Calculated properties

Within r2SCAN meta-GGA, cubic Cr<sub>21</sub>Fe<sub>2</sub>C<sub>6</sub> (Fm-3m) is found to have an ω<sub>p</sub> of 1.46 eV, a root-mean-square Fermi velocity of 1.17 ×10⁵ m/s, a λ × ρ<sub>0</sub> of 30.9 ×10⁻¹⁶ Ω m² and a degree of transport spin polarisation of 19 %. tetragonal YCu<sub>2</sub>Zn<sub>4</sub> (I4/mmm) was studied in r2SCAN meta-GGA, where its ω<sub>p</sub> equals 5.29 eV, its root-mean-square Fermi velocity equals 7.25 ×10⁵ m/s, its λ × ρ<sub>0</sub> equals 13.3 ×10⁻¹⁶ Ω m², its smallest intraband plasma frequency equals 5.02 eV, its Drude plasma energy (maximum over directions) equals 5.80 eV and its product of resistivity and electron mean free path along the most favourable axis equals 11.5 ×10⁻¹⁶ Ω m². cubic Ir<sub>2</sub>MnGa (Fm-3m) was studied in r2SCAN meta-GGA, where its ω<sub>p</sub> equals 4.51 eV, its root-mean-square Fermi velocity equals 5.00 ×10⁵ m/s and its λ × ρ<sub>0</sub> equals 12.8 ×10⁻¹⁶ Ω m². tetragonal Ag<sub>9</sub>Zn<sub>2</sub>Ga (P4/mmm) was studied in r2SCAN meta-GGA, where its ω<sub>p</sub> equals 7.69 eV, its root-mean-square Fermi velocity equals 11.6 ×10⁵ m/s, its λ × ρ<sub>0</sub> equals 10.0 ×10⁻¹⁶ Ω m², its smallest intraband plasma frequency equals 7.41 eV, its Drude plasma energy (maximum over directions) equals 7.83 eV and its product of resistivity and electron mean free path along the most favourable axis equals 9.62 ×10⁻¹⁶ Ω m². Within r2SCAN meta-GGA, HfPd6Au2 (C2/m) is found to have an ω<sub>p</sub> of 3.98 eV, a root-mean-square Fermi velocity of 5.36 ×10⁵ m/s, a λ × ρ<sub>0</sub> of 18.0 ×10⁻¹⁶ Ω m², a smallest intraband plasma frequency of 3.15 eV, a Drude plasma energy (maximum over directions) of 4.91 eV and a product of resistivity and electron mean free path along the most favourable axis of 12.7 ×10⁻¹⁶ Ω m². Within r2SCAN meta-GGA, CaY2Mg (P4/mmm) is found to have an ω<sub>p</sub> of 1.96 eV, a root-mean-square Fermi velocity of 2.46 ×10⁵ m/s, a λ × ρ<sub>0</sub> of 37.6 ×10⁻¹⁶ Ω m², a smallest intraband plasma frequency of 1.83 eV, a Drude plasma energy (maximum over directions) of 2.20 eV and a product of resistivity and electron mean free path along the most favourable axis of 29.6 ×10⁻¹⁶ Ω m². Within r²SCAN+rVV10, orthorhombic YAuGeTe<sub>3</sub> (Cmcm) is found to have an ω<sub>p</sub> of 1.35 eV, a root-mean-square Fermi velocity of 4.06 ×10⁵ m/s, a λ × ρ<sub>0</sub> of 114 ×10⁻¹⁶ Ω m², a smallest intraband plasma frequency of 1.12 eV, a Drude plasma energy (maximum over directions) of 1.61 eV and a product of resistivity and electron mean free path along the most favourable axis of 72.7 ×10⁻¹⁶ Ω m². Within r2SCAN meta-GGA, tetragonal La<sub>2</sub>Cu<sub>3</sub>AgAs<sub>4</sub> (P-4m2) is found to have an ω<sub>p</sub> of 3.80 eV, a root-mean-square Fermi velocity of 8.68 ×10⁵ m/s, a λ × ρ<sub>0</sub> of 32.2 ×10⁻¹⁶ Ω m², a smallest intraband plasma frequency of 0.78 eV, a Drude plasma energy (maximum over directions) of 4.62 eV and a product of resistivity and electron mean free path along the most favourable axis of 22.0 ×10⁻¹⁶ Ω m². hexagonal LaZn<sub>2</sub> (P6/mmm) was studied in r2SCAN meta-GGA, where its ω<sub>p</sub> equals 4.29 eV, its root-mean-square Fermi velocity equals 4.18 ×10⁵ m/s, its λ × ρ<sub>0</sub> equals 12.3 ×10⁻¹⁶ Ω m², its smallest intraband plasma frequency equals 4.04 eV, its Drude plasma energy (maximum over directions) equals 4.75 eV and its product of resistivity and electron mean free path along the most favourable axis equals 9.81 ×10⁻¹⁶ Ω m². Within r2SCAN meta-GGA, TaPd5Al4 (P4/mmm) is found to have an ω<sub>p</sub> of 6.49 eV, a root-mean-square Fermi velocity of 7.43 ×10⁵ m/s, a λ × ρ<sub>0</sub> of 9.04 ×10⁻¹⁶ Ω m², a smallest intraband plasma frequency of 5.50 eV, a Drude plasma energy (maximum over directions) of 6.93 eV and a product of resistivity and electron mean free path along the most favourable axis of 7.79 ×10⁻¹⁶ Ω m². BaLa2Mg9 (R-3m) was studied in r2SCAN meta-GGA, where its ω<sub>p</sub> equals 3.08 eV, its root-mean-square Fermi velocity equals 3.66 ×10⁵ m/s, its λ × ρ<sub>0</sub> equals 20.1 ×10⁻¹⁶ Ω m², its smallest intraband plasma frequency equals 2.97 eV, its Drude plasma energy (maximum over directions) equals 3.29 eV and its product of resistivity and electron mean free path along the most favourable axis equals 17.5 ×10⁻¹⁶ Ω m². monoclinic Pd<sub>4</sub>Cu<sub>5</sub>Au<sub>2</sub> (C2/m) was studied in r2SCAN meta-GGA, where its ω<sub>p</sub> equals 5.57 eV, its root-mean-square Fermi velocity equals 6.87 ×10⁵ m/s, its λ × ρ<sub>0</sub> equals 11.9 ×10⁻¹⁶ Ω m², its smallest intraband plasma frequency equals 5.04 eV, its Drude plasma energy (maximum over directions) equals 5.95 eV and its product of resistivity and electron mean free path along the most favourable axis equals 11.1 ×10⁻¹⁶ Ω m².